DFT results

ordered Ba$_{0.5}$Sr$_{0.5}$O in R$\bar{3}$m, No. 166, point defect C$_{\mathrm{i}}$
functional: r2SCAN meta-GGA
remark: with one O atom pushed out of its site
binding energy of one added C atom: -4.15 eV
volume that one added C atom takes up: 20.1 Å³